Simulation summary

compound	space group	method	result
BaSr₃Zn₃	No. 166	r2SCAN meta-GGA	E above hull 66 meV per atom; E_coh per atom 1.80 eV/atom; DOS at E_F 0.86 per eV per atom; unrenormalised electronic heat capacity coefficient 14.28 mJ/(mol K²); crystal density 3.50 g/cm³
LaTa2Ni9	R-3m	r2SCAN meta-GGA	E above hull 104 meV per atom; E_coh per atom 5.35 eV/atom; DOS at E_F 0.68 per eV per atom; unrenormalised electronic heat capacity coefficient 19.2 mJ/(mol K²); crystal density 10.84 g/cm³; spin-orbit-corrected formation energy per atom -0.214 eV/atom
Nb₁₂PtAl₃	No. 47	r2SCAN meta-GGA	E above hull 16 meV per atom; E_coh per atom 6.16 eV/atom; DOS at E_F 1.11 per eV per atom; unrenormalised electronic heat capacity coefficient 41.8 mJ/(mol K²); crystal density 8.31 g/cm³; spin-orbit-corrected formation energy per atom -0.308 eV/atom
CuAu₂Zn₆	No. 12	r2SCAN meta-GGA	E above hull 39 meV per atom; E_coh per atom 2.31 eV/atom; DOS at E_F 0.22 per eV per atom; unrenormalised electronic heat capacity coefficient 4.59 mJ/(mol K²); crystal density 10.9 g/cm³; spin-orbit-corrected formation energy per atom -0.146 eV/atom
FeNi₂Au	No. 47	r2SCAN meta-GGA	E above hull 78 meV per atom; E_coh per atom 4.36 eV/atom; DOS at E_F 0.48 per eV per atom; unrenormalised electronic heat capacity coefficient 4.52 mJ/(mol K²); crystal density 12.07 g/cm³; spin-orbit-corrected formation energy per atom -0.024 eV/atom
Y₈PSe₄S₃	No. 166	r2SCAN meta-GGA	E above hull 1 meV per atom; E_coh per atom 5.59 eV/atom; DOS at E_F 0.37 per eV per atom; unrenormalised electronic heat capacity coefficient 13.9 mJ/(mol K²); crystal density 5.25 g/cm³
Ag₂Au₉Zn	No. 123	r2SCAN meta-GGA	E above hull 8 meV per atom; E_coh per atom 3.25 eV/atom; DOS at E_F 0.29 per eV per atom; unrenormalised electronic heat capacity coefficient 8.3 mJ/(mol K²); crystal density 16.56 g/cm³; spin-orbit-corrected formation energy per atom -0.084 eV/atom
YAg2Sn2	P4/nmm	r2SCAN meta-GGA	E above hull 112 meV per atom; E_coh per atom 3.56 eV/atom; DOS at E_F 0.30 per eV per atom; unrenormalised electronic heat capacity coefficient 3.55 mJ/(mol K²); crystal density 7.63 g/cm³; spin-orbit-corrected formation energy per atom -0.289 eV/atom
La2NiRh3As4	P-4m2	r2SCAN meta-GGA	E above hull 34 meV per atom; E_coh per atom 5.03 eV/atom; DOS at E_F 0.61 per eV per atom; unrenormalised electronic heat capacity coefficient 14.3 mJ/(mol K²); crystal density 8.53 g/cm³
La₂Ir₂Ge	No. 15	r2SCAN meta-GGA	E above hull 21 meV per atom; E_coh per atom 6.07 eV/atom; DOS at E_F 0.58 per eV per atom; unrenormalised electronic heat capacity coefficient 6.80 mJ/(mol K²); crystal density 11.05 g/cm³; spin-orbit-corrected formation energy per atom -0.859 eV/atom
CrPd₄Au	No. 12	r2SCAN meta-GGA	E above hull 22 meV per atom; E_coh per atom 4.01 eV/atom; DOS at E_F 0.95 per eV per atom; unrenormalised electronic heat capacity coefficient 13.44 mJ/(mol K²); crystal density 12.24 g/cm³; spin-orbit-corrected formation energy per atom -0.128 eV/atom
LaPtAu	No. 12	r2SCAN meta-GGA	E above hull 19 meV per atom; E_coh per atom 5.37 eV/atom; DOS at E_F 0.53 per eV per atom; unrenormalised electronic heat capacity coefficient 3.72 mJ/(mol K²); crystal density 12.85 g/cm³; spin-orbit-corrected formation energy per atom -0.998 eV/atom